DFT (r2SCAN) predicts that Si2BAs (I-42d) has an electric field gradient (EFG) V$_{zz}$ at silicon nuclei of -7.20 ×10²¹ V/m², a η$_{Q}$(Si) of 0.55, an electric field gradient (EFG) V$_{zz}$ at boron nuclei of 0.051 ×10²¹ V/m², a η$_{Q}$(B) of 0.00, a modulus of the boron nuclear quadrupole coupling e²Qq/h of 0.050 MHz and a highest-frequency B NQR line of 0.025 MHz. DFT (r2SCAN) gives CuAgGa (#12) an electric field gradient (EFG) V$_{zz}$ at gallium nuclei of -4.23 ×10²¹ V/m², a η$_{Q}$(Ga) of 0.98, a modulus of the gallium nuclear quadrupole coupling e²Qq/h of 17.5 MHz and a highest-frequency Ga NQR line of 10.0 MHz. DFT (r2SCAN) gives Ba$_{3}$Cu$_{2}$Ge$_{4}$ (#12) an electric field gradient (EFG) V$_{zz}$ at copper nuclei of 5.49 ×10²¹ V/m², a η$_{Q}$(Cu) of 0.01, a modulus of the copper nuclear quadrupole coupling e²Qq/h of 29.2 MHz and a highest-frequency Cu NQR line of 14.6 MHz. DFT (r2SCAN) predicts that BiInIrO$_{6}$ (#163) has an electric field gradient (EFG) V$_{zz}$ at bismuth nuclei of -6.24 ×10²¹ V/m², a η$_{Q}$(Bi) of 0.35, a modulus of the bismuth nuclear quadrupole coupling e²Qq/h of 63.7 MHz, a highest-frequency Bi NQR line of 10.5 MHz, an electric field gradient (EFG) V$_{zz}$ at indium nuclei of 6.29 ×10²¹ V/m² and a η$_{Q}$(In) of 0.09. DFT (r2SCAN) predicts that Mo2Rh6Pt (C2/m) has an electric field gradient (EFG) V$_{zz}$ at molybdenum nuclei of -0.86 ×10²¹ V/m², a η$_{Q}$(Mo) of 0.60, a modulus of the molybdenum nuclear quadrupole coupling e²Qq/h of 0.460 MHz and a highest-frequency Mo NQR line of 0.130 MHz. r2SCAN+U gives perovskite SmCrO$_{3}$ an electric field gradient (EFG) V$_{zz}$ at chromium nuclei of 0.58 ×10²¹ V/m², a η$_{Q}$(Cr) of 0.88, a modulus of the chromium nuclear quadrupole coupling e²Qq/h of 2.10 MHz and a highest-frequency Cr NQR line of 1.18 MHz. r2SCAN+rVV10 gives AgSbSe$_{2}$ (#62) an electric field gradient (EFG) V$_{zz}$ at silver nuclei of 3.18 ×10²¹ V/m², a η$_{Q}$(Ag) of 0.64, an electric field gradient (EFG) V$_{zz}$ at antimony nuclei of -20.2 ×10²¹ V/m², a η$_{Q}$(Sb) of 0.05, a modulus of the antimony nuclear quadrupole coupling e²Qq/h of 266 MHz and a highest-frequency Sb NQR line of 79.7 MHz. r2SCAN+U+rVV10 gives RbTlCuCl$_{4}$ (#11) an electric field gradient (EFG) V$_{zz}$ at copper nuclei of -16.7 ×10²¹ V/m², a η$_{Q}$(Cu) of 0.73, a modulus of the copper nuclear quadrupole coupling e²Qq/h of 89.0 MHz and a highest-frequency Cu NQR line of 48.3 MHz. DFT (r2SCAN) gives Zr$_{2}$Fe$_{3}$Co (#194) an electric field gradient (EFG) V$_{zz}$ at cobalt nuclei of -5.59 ×10²¹ V/m², a η$_{Q}$(Co) of 0.00, a modulus of the cobalt nuclear quadrupole coupling e²Qq/h of 56.8 MHz and a highest-frequency Co NQR line of 12.2 MHz. r2SCAN+rVV10 predicts that Cd$_{3}$Te$_{2}$Se (#9) has an electric field gradient (EFG) V$_{zz}$ at selenium nuclei of 1.61 ×10²¹ V/m² and a η$_{Q}$(Se) of 0.30. DFT (r2SCAN) gives ScFe2B6 (Immm) an electric field gradient (EFG) V$_{zz}$ at scandium nuclei of 2.07 ×10²¹ V/m², a η$_{Q}$(Sc) of 0.96, a modulus of the scandium nuclear quadrupole coupling e²Qq/h of 11.0 MHz, a highest-frequency Sc NQR line of 2.12 MHz, an electric field gradient (EFG) V$_{zz}$ at iron nuclei of -4.80 ×10²¹ V/m² and a η$_{Q}$(Fe) of 0.48. DFT (r2SCAN) predicts that Sc$_{6}$C$_{2}$AsSe$_{3}$ (#12) has an electric field gradient (EFG) V$_{zz}$ at carbon nuclei of -0.54 ×10²¹ V/m², a η$_{Q}$(C) of 0.01, an electric field gradient (EFG) V$_{zz}$ at arsenic nuclei of -1.15 ×10²¹ V/m², a η$_{Q}$(As) of 0.45, a modulus of the arsenic nuclear quadrupole coupling e²Qq/h of 8.63 MHz and a highest-frequency As NQR line of 4.46 MHz. DFT (r2SCAN) predicts that Pt4GaSi3 (Pm) has an electric field gradient (EFG) V$_{zz}$ at gallium nuclei of -4.80 ×10²¹ V/m², a η$_{Q}$(Ga) of 0.71, a modulus of the gallium nuclear quadrupole coupling e²Qq/h of 19.9 MHz and a highest-frequency Ga NQR line of 10.7 MHz. r2SCAN+rVV10 gives C9H8BrNO2 (P-1) an electric field gradient (EFG) V$_{zz}$ at nitrogen nuclei of -2.56 ×10²¹ V/m², a η$_{Q}$(N) of 0.22, a modulus of the nitrogen nuclear quadrupole coupling e²Qq/h of 1.27 MHz, a highest-frequency N NQR line of 1.02 MHz, an electric field gradient (EFG) V$_{zz}$ at bromine nuclei of 75.1 ×10²¹ V/m² and a η$_{Q}$(Br) of 0.12. r2SCAN+U gives K$_{2}$AgCoF$_{6}$ (#71) an electric field gradient (EFG) V$_{zz}$ at cobalt nuclei of 21.0 ×10²¹ V/m², a η$_{Q}$(Co) of 0.07, a modulus of the cobalt nuclear quadrupole coupling e²Qq/h of 213 MHz and a highest-frequency Co NQR line of 45.6 MHz. DFT (r2SCAN) predicts that TiWNi$_{14}$ (#123) has an electric field gradient (EFG) V$_{zz}$ at titanium nuclei of -0.59 ×10²¹ V/m², a η$_{Q}$(Ti) of 0.00, a modulus of the titanium nuclear quadrupole coupling e²Qq/h of 3.54 MHz and a highest-frequency Ti NQR line of 0.759 MHz. r2SCAN+rVV10 predicts that Y$_{4}$SiTeSe$_{2}$ (#10) has an electric field gradient (EFG) V$_{zz}$ at silicon nuclei of 0.22 ×10²¹ V/m², a η$_{Q}$(Si) of 0.46, an electric field gradient (EFG) V$_{zz}$ at tellurium nuclei of 3.00 ×10²¹ V/m² and a η$_{Q}$(Te) of 0.66. DFT (r2SCAN) gives Mg$_{2}$CoRuP$_{2}$ (#72) an electric field gradient (EFG) V$_{zz}$ at magnesium nuclei of -1.64 ×10²¹ V/m², a η$_{Q}$(Mg) of 0.12, a modulus of the magnesium nuclear quadrupole coupling e²Qq/h of 7.90 MHz, a highest-frequency Mg NQR line of 2.36 MHz, an electric field gradient (EFG) V$_{zz}$ at cobalt nuclei of -1.92 ×10²¹ V/m² and a η$_{Q}$(Co) of 0.69. DFT (r2SCAN) predicts that AgK2RbF4 (Cmcm) has an electric field gradient (EFG) V$_{zz}$ at rubidium nuclei of -2.38 ×10²¹ V/m², a η$_{Q}$(Rb) of 0.61, a modulus of the rubidium nuclear quadrupole coupling e²Qq/h of 7.69 MHz, a highest-frequency Rb NQR line of 4.08 MHz, an electric field gradient (EFG) V$_{zz}$ at potassium nuclei of 1.67 ×10²¹ V/m² and a η$_{Q}$(K) of 0.11. DFT (r2SCAN) gives MgInAlS$_{4}$ (#74) an electric field gradient (EFG) V$_{zz}$ at magnesium nuclei of 0.41 ×10²¹ V/m², a η$_{Q}$(Mg) of 0.24, a modulus of the magnesium nuclear quadrupole coupling e²Qq/h of 1.96 MHz, a highest-frequency Mg NQR line of 0.580 MHz, an electric field gradient (EFG) V$_{zz}$ at indium nuclei of -2.43 ×10²¹ V/m² and a η$_{Q}$(In) of 0.80. DFT (r2SCAN) predicts that RbKPbO$_{3}$ (#15) has an electric field gradient (EFG) V$_{zz}$ at rubidium nuclei of 3.73 ×10²¹ V/m², a η$_{Q}$(Rb) of 0.95, a modulus of the rubidium nuclear quadrupole coupling e²Qq/h of 12.0 MHz, a highest-frequency Rb NQR line of 6.87 MHz, an electric field gradient (EFG) V$_{zz}$ at potassium nuclei of 2.53 ×10²¹ V/m² and a η$_{Q}$(K) of 0.28. DFT (r2SCAN) gives TaRh$_{9}$Sn$_{2}$ (#123) an electric field gradient (EFG) V$_{zz}$ at tantalum nuclei of -1.24 ×10²¹ V/m², a η$_{Q}$(Ta) of 0.00, a modulus of the tantalum nuclear quadrupole coupling e²Qq/h of 95.2 MHz, a highest-frequency Ta NQR line of 20.4 MHz, an electric field gradient (EFG) V$_{zz}$ at tin nuclei of 1.33 ×10²¹ V/m² and a η$_{Q}$(Sn) of 0.00. DFT (r2SCAN) gives Sr7Al3N2 (Cmmm) an electric field gradient (EFG) V$_{zz}$ at nitrogen nuclei of 1.27 ×10²¹ V/m², a η$_{Q}$(N) of 0.95, a modulus of the nitrogen nuclear quadrupole coupling e²Qq/h of 0.626 MHz and a highest-frequency N NQR line of 0.618 MHz. DFT (r2SCAN) gives Mg$_{7}$InSn$_{2}$ (#139) an electric field gradient (EFG) V$_{zz}$ at indium nuclei of -5.34 ×10²¹ V/m², a η$_{Q}$(In) of 0.00, a modulus of the indium nuclear quadrupole coupling e²Qq/h of 99.7 MHz, a highest-frequency In NQR line of 16.6 MHz, an electric field gradient (EFG) V$_{zz}$ at tin nuclei of 5.19 ×10²¹ V/m² and a η$_{Q}$(Sn) of 0.00. DFT (r2SCAN) gives Sc2Rh (Fddd) an electric field gradient (EFG) V$_{zz}$ at rhodium nuclei of -16.3 ×10²¹ V/m² and a η$_{Q}$(Rh) of 0.18. r2SCAN+rVV10 predicts that RhAuBi$_{3}$ (#14) has an electric field gradient (EFG) V$_{zz}$ at rhodium nuclei of 1.38 ×10²¹ V/m². DFT (r2SCAN) gives Fr2TiTe3O12 (R-3m) an electric field gradient (EFG) V$_{zz}$ at francium nuclei of -0.31 ×10²¹ V/m², a η$_{Q}$(Fr) of 0.00, an electric field gradient (EFG) V$_{zz}$ at titanium nuclei of -2.20 ×10²¹ V/m², a η$_{Q}$(Ti) of 0.00, a modulus of the titanium nuclear quadrupole coupling e²Qq/h of 13.1 MHz and a highest-frequency Ti NQR line of 2.81 MHz. DFT (r2SCAN) gives K$_{2}$SnF$_{6}$·H$_{2}$O (#70) an electric field gradient (EFG) V$_{zz}$ at tin nuclei of 4.32 ×10²¹ V/m², a η$_{Q}$(Sn) of 0.36, an electric field gradient (EFG) V$_{zz}$ at oxygen nuclei of -16.1 ×10²¹ V/m², a η$_{Q}$(O) of 0.83, a modulus of the oxygen nuclear quadrupole coupling e²Qq/h of 9.94 MHz and a highest-frequency O NQR line of 2.70 MHz. DFT (r2SCAN) gives CaRu$_{2}$ (#63) an electric field gradient (EFG) V$_{zz}$ at calcium nuclei of 0.55 ×10²¹ V/m², a η$_{Q}$(Ca) of 0.12, a modulus of the calcium nuclear quadrupole coupling e²Qq/h of 0.539 MHz and a highest-frequency Ca NQR line of 0.115 MHz. DFT (r2SCAN) predicts that CaYCuSe$_{3}$ (#11) has an electric field gradient (EFG) V$_{zz}$ at calcium nuclei of -1.09 ×10²¹ V/m², a η$_{Q}$(Ca) of 0.99, a modulus of the calcium nuclear quadrupole coupling e²Qq/h of 1.08 MHz, a highest-frequency Ca NQR line of 0.206 MHz, an electric field gradient (EFG) V$_{zz}$ at yttrium nuclei of -0.81 ×10²¹ V/m² and a η$_{Q}$(Y) of 0.16. DFT (r2SCAN) predicts that VPt$_{2}$Al$_{4}$ (#166) has an electric field gradient (EFG) V$_{zz}$ at vanadium nuclei of -0.70 ×10²¹ V/m², a η$_{Q}$(V) of 0.00, a modulus of the vanadium nuclear quadrupole coupling e²Qq/h of 0.884 MHz and a highest-frequency V NQR line of 0.190 MHz. r2SCAN+rVV10 predicts that C$_{14}$H$_{10}$FNOS (#2) has an electric field gradient (EFG) V$_{zz}$ at fluorine nuclei of 27.3 ×10²¹ V/m² and a η$_{Q}$(F) of 0.16.